| compound | space group | functional | cell volume V [Å³] | number of formula units Z | volume per atom [Å³] |
|---|---|---|---|---|---|
| cubic CaYIr4 | #216 | DFT-r2SCAN | 427.2 | 4 | 17.80 |